DFT (PBEsol) run on AuSc2Hf [P4/mmm] finished: volume of the conventional unit cell (4 atoms) = 82.04 Å³
r2SCAN+D4 run on PdGd [Cmcm] finished: cell volume (8 atoms) = 181.1 Å³, volume per atom = 22.64 Å³
hybrid DFT (HSE06) run on GeP2 [Pa-3] finished: unit cell volume (12 atoms) = 208.1 Å³, volume per atom = 17.34 Å³
hybrid DFT (HSE06) run on FeCu16La7O32 [C2] finished: unit cell volume = 1313 Å³, number of atoms in the cell = 112
PET-OMat-S (machine-learned potential) run on VTiO3 [R3c] (remark: not the ground state) finished: cell volume (hexagonal axes, 30 atoms) = 327.8 Å³
DFT (PBEsol) run on ZrSiC2 [P6_3mc] finished: cell volume (8 atoms) = 105.6 Å³, volume per atom = 13.20 Å³
rVV10 run on Cd3Sn3SeS2Te3 [Cm] finished: unit cell volume (24 atoms) = 668.7 Å³
DFT (r2SCAN) run on Al2LuLaO6 [P4/mmm] finished: volume of the unit cell = 103.1 Å³, number of formula units Z = 1
DFT (PBEsol) run on HfIrNi2Ge2 [P4mm] finished: unit-cell volume = 84.21 Å³, number of formula units Z = 1
PW91 run on FeRu [Pm-3m] finished: cell volume = 25.77 Å³, number of atoms in the cell = 2
DFT (PBE) run on Ag2Au [P-3m1] finished: unit cell volume = 53.50 Å³, number of atoms in the cell = 3
DFT (r2SCAN) run on AgRuW2 [Cmmm] finished: unit cell volume = 122.4 Å³, number of formula units Z = 2, volume per atom = 15.29 Å³
r2SCAN+rVV10 run on SnCaK2Br6 [R3] finished: cell volume V (hexagonal axes, 30 atoms) = 1053 Å³
hybrid DFT (HSE06) run on Lu2TeH4 [R-3m] finished: unit cell volume (hexagonal axes, Z = 3) = 269.9 Å³
DFT (PBEsol) run on Ga5BP4Sb2 [Pmm2] finished: cell volume (12 atoms) = 250.2 Å³
DFT (PBEsol) run on AgMg [R-3m] finished: conventional cell volume (hexagonal axes) = 108.7 Å³, number of formula units Z = 3
PET-OMat-S (machine-learned potential) run on rock-salt YN finished: unit cell volume = 117.9 Å³, number of atoms in the cell = 8
MS0 run on NaLaLiInCl6 [R3] finished: unit-cell volume (hexagonal axes, Z = 3) = 843.9 Å³, volume per atom = 28.13 Å³
MACE-MPA-0 (machine-learned potential) run on NbW3Rh4Ni8 [I4/mmm] finished: unit cell volume (32 atoms) = 416.8 Å³
DFT (r2SCAN) run on BaTe2O6 [Cmcm] finished: unit cell volume (36 atoms) = 530.6 Å³
DFT (PBEsol) run on InSe [Pnnm] finished: cell volume V = 202.9 Å³, number of formula units Z = 4, volume per atom = 25.36 Å³
r2SCAN+rVV10 run on BiCdBa2As [Cmc2_1] finished: cell volume = 713.0 Å³, number of formula units Z = 4
DFT (r2SCAN) run on NdTl [Pm-3m] finished: cell volume V (Z = 1) = 58.68 Å³
DFT (LDA) run on MgCd2S3 [Imm2] finished: unit cell volume (12 atoms) = 284.6 Å³, volume per atom = 23.72 Å³